At the r2SCAN meta-GGA level, Ba3Mg9Zn2 (Immm) shows a ρλ figure of merit along the worst transport axis of 26.3 ×10⁻¹⁶ Ω m². At the r²SCAN+U level, Ca and Ni on each other's sites in cubic CaNi7O12 (Im-3, cubic) (charge: 0) shows a ΔE for site exchange of a nearby atom pair of 2.84 eV. At the r²SCAN and r²SCAN+rVV10 level, beta-plumbous oxide (Pbcm, orthorhombic) shows an ε_inf of 6.21, an ε_ion of 68.9, an optical index n of 2.49, a refractive index anisotropy (Δn) of 0.173, a normal-incidence reflectivity from ε∞ of 0.183 and an αe of 5.82 Å³ per formula unit. Measurements on PbO (Pbcm) find a refractive index of 2.5 (massicot) and a size of the birefringence of 0.2 (massicot, at 671 nm, greatest minus least index, Li light). According to r2SCAN meta-GGA, CrB-type tantalum monoboride (001) (terminated by TaB over TaB) has a surface energy per unit area of 3.6 J/m^2. At the r2SCAN meta-GGA level, MgHgS2 (Pna21) shows a Froehlich coupling parameter of the electron polaron of 1.05, an electron polaron binding energy of 30 meV, an electron-polaron mass m_pol of 0.26 m0, an αh of 2.47, a binding energy of the hole polaron of 71 meV and a polaron mass for holes of 2.3 m0. According to GGA-PBEsol, hexagonal vanadium diboride (remark: without LO-TO splitting) has a highest-frequency Γ mode without LO–TO splitting of 944 cm⁻¹. At the r²SCAN+rVV10 level, orthorhombic CsCuThSe3 (Cmcm, orthorhombic) shows a Cs-site Vzz of 4.78 ×10²¹ V/m², a η of the EFG at Cs of 0.95, an abs(CQ) for Cs of 0.397 MHz, a highest nuclear quadrupole resonance frequency of cesium of 0.077 MHz, a Cu-site Vzz of 0.34 ×10²¹ V/m² and a η of the EFG at Cu of 0.32. At the r2SCAN meta-GGA level, LaNi4Al (Cmmm) shows an elastic constant C44 of 42.9 GPa, an elastic constant C55 of 88.8 GPa and an elastic constant C66 of 43.5 GPa. At the r²SCAN+rVV10 level, monoclinic LaAg(CO3)2 (C2/c, monoclinic) shows an elongation of the equilibrium crystal habit of 1.38, an ECS flatness of 1.04, a fractional area of the dominant set of symmetry-equivalent faces on the Wulff polyhedron of 44 %, a mean specific surface energy of the Wulff polyhedron of 0.59 J/m^2, an energy of formation of a 5 nm nanocrystal of -1.896 eV per atom and a Wulff crystal sphericity of 0.87. At the HISS level, monoclinic InB3Sb4 (Cm, monoclinic) (remark: doubtful) shows a calculated energy gap of 0.3 eV. According to r²SCAN+rVV10 with HSE06 band edges, a gallium antisite on the silver site (Ga_Ag) in monoclinic ordered AgGaTe1.5Se0.5 (C2, monoclinic) (under the most favorable growth conditions for the defect) (remark: further charges may be stable) has an E_form at the VBM (q = +2) of 0.17 eV, an E_form at the VBM (q = +1) of 0.87 eV and an E_form at the VBM (q = 0) of 1.61 eV. According to r2SCAN meta-GGA, hexagonal Ti11B18C2 (P-6m2, hexagonal) has an enthalpy of formation of -1.1 eV per atom. At the r²SCAN with HSE06's shift level, a-Y16.2Si10.5Zr9.4O64 (remark: a learned potential made the glass) shows a calculated E_Tauc of 5.51 eV and a refractive index at 633 nm of 1.920. At the r2SCAN meta-GGA level, tetragonal CaScPt2Zn (I-4m2, tetragonal) shows a g(EF) of 0.41 per eV per atom. According to r2SCAN meta-GGA, tetragonal PrCo2Ge2 (I4/mmm, tetragonal) (remark: metallic, and in good metals electrons carry most of the heat) has a Pugh's ratio B/G of 1.58, a longitudinal sound velocity vL of 5.08 km/s, a transverse acoustic velocity of 2.98 km/s, a vm of 3.30 km/s, a Debye temperature (ΘD) of 383 K and a minimal lattice thermal conductivity (k_min) of 0.93 W m⁻¹ K⁻¹. According to r²SCAN+U shifted to the HSE06 gap, monoclinic TiTaO4 (Pc, monoclinic) has a calculated absorption edge offset above Eg of 0.23 eV, an E_onset (direct absorption, α = 10/μm) of 2.76 eV, an α at 589 nm (direct transitions only) of 0.00 per μm and an ideal PCE at 0.5 μm absorber thickness (direct transitions only) of 11.2 %. At the GGA-PBEsol level, tetragonal Sc5PdGa4 (P4/mmm, tetragonal) shows a density of electronic states g(E) within roughly 0.4 eV on either side of the Fermi level of 0.557 states/eV per atom. According to r²SCAN+U, 6H-TlNiF3 has a percentage change in lattice constant a for a volume change of 1% of 0.36 and a percent change in lattice parameter c per 1% change in volume of 0.28. According to GGA-PBEsol, monoclinic ordered FeAl1.5Ga0.5 (C2, monoclinic) has a θD^el of 558.8 K. At the r²SCAN+U level, brownmillerite Ca2MnAlO5 shows a per-atom electron population of the occupied Mn(3d) states of 4.9, an occupied Mn 3d band center relative to the Fermi level of -4.07 eV, a per-atom electron population of the occupied Al(3p) states of 0.7, an occupied Al 3p band center relative to the Fermi level of -4.70 eV, a per-atom electron population of the occupied O(2p) states of 5.3 and an occupied O 2p band center relative to the Fermi level of -3.68 eV. At the r²SCAN+rVV10 level, rhombohedral AlGeS (R-3m, rhombohedral) (absolute temperature 600 K) shows a grain-interior phonon thermal conductivity parallel to a at 100 nm grain size of 9.4 W m⁻¹ K⁻¹, a b-axis κph within one 100 nm crystallite of 9.4 W m⁻¹ K⁻¹ and a κL ∥ c (within one 100 nm grain) of 0.76 W m⁻¹ K⁻¹. According to r2SCAN meta-GGA, LiZn(SO4)F (Pnma) has a Froehlich coupling parameter of the electron polaron of 3.04, an electron polaron binding energy of 191 meV, an electron-polaron mass m_pol of 1.0 m0, an αh of 6.09 and a mean LO phonon frequency ωLO of 60 meV. At the r2SCAN meta-GGA level, the (100) surface of Ti6RuFe (I4/mmm) (4.2 Å film) shows a density of electronic states g(E) within roughly 0.2 eV on either side of the Fermi level of 1.227 states/eV per atom. At the HSE06+SOC level, a Si/Si0.75Ge0.21875Sn0.03125 heterostructure, coherently strained to (001)-oriented Si shows a CBO (Si0.75Ge0.21875Sn0.03125 − Si) of 0.0587 eV, a VBO (Si − Si0.75Ge0.21875Sn0.03125) of -0.360 eV, a calculated energy gap of Si of 1.12 eV and a calculated energy gap of Si0.75Ge0.21875Sn0.03125 of 0.821 eV. According to r2SCAN meta-GGA, orthorhombic BaNiZn2 (Cmcm, orthorhombic) has a ρλ figure of merit along the worst transport axis of 31.4 ×10⁻¹⁶ Ω m². According to r2SCAN meta-GGA, rhombohedral Mg3Rh4Sn (R-3m, rhombohedral) has a width of the hyperbolic frequency range of 0.00 eV and an average interband dielectric loss factor ε″ over the 800–2500 nm band of 20. According to r²SCAN+rVV10, rhombohedral Ag3Bi3TiSe8 (R-3m, rhombohedral) has an electron density-of-states effective mass of 8.0 m0, a Nc at room temperature of 5.7e+20 per cm³, an energy of the next conduction band above the lowest one of 0.01 eV, a hole effective mass of 0.20 m0, a valence band DOS mass of 0.55 m0 and a VB effective density of states at room temperature of 1e+19 per cm³. According to r²SCAN+rVV10, triclinic C17H15NO3 (P-1, triclinic) has a N-site Vzz of -9.90 ×10²¹ V/m², a η of the EFG at N of 0.23, an abs(CQ) for N of 4.89 MHz and a highest nuclear quadrupole resonance frequency of nitrogen of 3.95 MHz. According to r2SCAN meta-GGA, V2IrB2 (Pnnm) has a g(EF) of 0.50 per eV per atom. At the r²SCAN+U level, Na2LiMnCl6 (P1) shows a manganese site moment of 3.80 Bohr magnetons. According to WC, β-CuCNS (R3m, rhombohedral) has an electron effective mass of 0.51 m0. At the r²SCAN+rVV10 level, monoclinic Rb3LaU2S6 (C2/m, monoclinic) shows a per-atom electron population of the occupied Rb(4p) states of 6.0, a VBM-referenced center of mass of the occupied Rb 4p partial DOS of -12.44 eV, a per-atom electron population of the occupied La(5d) states of 1.7, a per-atom electron population of the occupied La(4f) states of 0.2, a VBM-referenced center of mass of the occupied La 4f partial DOS of -3.11 eV and a per-atom electron population of the occupied U(6d) states of 2.0.